DFT results

[r2SCAN+rVV10] a-Ge–Te–Se (26 at.% Ge, 24 at.% Te and 50 at.% Se) (remark: a learned potential made the glass; this method failed its lab check; its conductivities tend to be low): κAF(300 K) = 0.133 W/m·K, thermal diffusivity κ/(ρc) at 300 K = 0.108 mm²/s
[r2SCAN+rVV10] a-SiTiAlZrOx (Si:Ti:Al:Zr = 61:25:8:6) (remark: a learned potential made the glass; this method failed its lab check; its conductivities tend to be low): κAF(300 K) = 0.884 W/m·K, thermal diffusivity κ/(ρc) at 300 K = 0.454 mm²/s
[r2SCAN+rVV10] amorphous In84Sn16 oxide (remark: a learned potential made the glass; this method failed its lab check; its conductivities tend to be low): κAF(300 K) = 0.808 W/m·K, thermal diffusivity κ/(ρc) at 300 K = 0.326 mm²/s
[r2SCAN+rVV10] amorphous B48N39C13 at 3.109 g/cm³ (remark: a learned potential made the glass; the glass is under strong stress; this method failed its lab check; its conductivities tend to be low): κAF(300 K) = 2.15 W/m·K, thermal diffusivity κ/(ρc) at 300 K = 0.883 mm²/s
[r2SCAN+rVV10] a-As–Se (45 at.% As and 55 at.% Se) (remark: a learned potential made the glass; this method failed its lab check; its conductivities tend to be low): κAF(300 K) = 0.154 W/m·K, thermal diffusivity κ/(ρc) at 300 K = 0.113 mm²/s
[r2SCAN+rVV10] a-Si-Al-Ca-O-N (cation ratio Si:Al:Ca = 68:26:6, N/(N+O) = 0.45) (remark: a learned potential made the glass; this method failed its lab check; its conductivities tend to be low): κAF(300 K) = 1.17 W/m·K, thermal diffusivity κ/(ρc) at 300 K = 0.567 mm²/s
[r2SCAN+rVV10] a-SnZnWOx (Sn:Zn:W = 65:22:13) (remark: a learned potential made the glass; this method failed its lab check; its conductivities tend to be low): κAF(300 K) = 0.742 W/m·K, thermal diffusivity κ/(ρc) at 300 K = 0.304 mm²/s
[r2SCAN+rVV10] a-Si0.408C0.592:H (29 at.% H, ρ = 2.034 g/cm³) (remark: a learned potential made the glass; this method failed its lab check; its conductivities tend to be low): κAF(300 K) = 0.776 W/m·K, thermal diffusivity κ/(ρc) at 300 K = 0.439 mm²/s